DFT results

r2SCAN+D3(BJ) gives CeOS in F-43m a unit cell volume (12 atoms) of 222.5 Å³. r2SCAN meta-GGA gives RbAgPbF₆ in P312, #149 a unit cell volume (9 atoms) of 184.7 Å³. DFT (PBE) gives BiFe₂AlO₆ in R3, #146 a unit cell volume (hexagonal axes, 30 atoms) of 338.6 Å³. PET-OMAD-S (machine-learned potential) predicts that GaAlPSb in P3m1 has a unit cell volume of 97.55 Å³ and a number of formula units Z of 1. DFT-LDA predicts that SnGe₃ in Imm2, #44 has a unit cell volume of 391.5 Å³ and a number of atoms in the cell of 16. r2SCAN meta-GGA predicts that MgPd2Ag in I4/mmm has a unit cell volume (16 atoms) of 252.8 Å³. DFT (PBEsol) gives Eu2Ag6AlGa3 in P-6m2 a unit cell volume (12 atoms) of 235.1 Å³. CHGNet 0.3.0 (machine-learned potential) predicts that aluminum monoxycarbide in P6̄m2, #187 has a unit cell volume of 42.96 Å³ and a number of formula units Z of 1. r2SCAN+SOC gives Ti₃MoAl₂ in P3̄m1, #164 a unit cell volume of 95.63 Å³ and a number of formula units Z of 1. DFT (PBEsol) gives barium digermanide in I4/mmm, #139 a unit cell volume of 150.8 Å³ and a number of atoms in the cell of 6. r2SCAN+U predicts that LiCuO₂ in I4₁/a, #88 has a unit cell volume (Z = 8) of 292.5 Å³. r2SCAN meta-GGA predicts that Dy3Al2 in P42/mnm has a unit cell volume of 512.2 Å³, a number of atoms in the cell of 20 and a volume per atom of 25.61 Å³. r2SCAN meta-GGA gives Ba2SnTiO6 in P4mm a unit cell volume (Z = 1) of 136.7 Å³. r2SCAN meta-GGA predicts that Rb₂Sb₂OF₁₀ in P2₁/c, #14 has a unit cell volume of 1008 Å³ and a number of formula units Z of 4. r2SCAN meta-GGA predicts that AcRuSn₂ in Cmcm, #63 has a unit cell volume (Z = 4) of 426.7 Å³. r2SCAN meta-GGA predicts that CaAgSn in C2 has a unit cell volume of 294.2 Å³ and a number of formula units Z of 4. MS-PBEl predicts that In₆N₃P₂As in Pmm2, #25 has a unit cell volume (Z = 1) of 206.8 Å³. PET-MAD-S 1.6 (machine-learned potential) predicts that Ca₂Ag₂SeTeF₂ in P4mm, #99 has a unit cell volume of 157.7 Å³ and a number of atoms in the cell of 8. AM05 gives In₅P₃As₂ in C2, #5 a unit cell volume (20 atoms) of 532.4 Å³ and a volume per atom of 26.62 Å³. r2SCANh predicts that CdZnS₂ in Pmc2₁, #26 has a unit cell volume of 178.2 Å³ and a number of formula units Z of 2. SevenNet-0 (machine-learned potential) gives In3ScO6 in R3 a unit cell volume (hexagonal axes) of 389.2 Å³ and a number of formula units Z of 3. SCAN+rVV10 predicts that NaTlS₂ in P6̄m2, #187 has a unit cell volume (Z = 1) of 102.8 Å³ and a volume per atom of 25.70 Å³. vdW-DF3-opt1 predicts that scheelite-type barium molybdate has a unit cell volume of 392.2 Å³, a number of atoms in the cell of 24 and a volume per atom of 16.34 Å³. DFT (PBEsol) gives RbKCl₂ in P4/mmm, #123 a unit cell volume of 131.7 Å³ and a number of formula units Z of 1.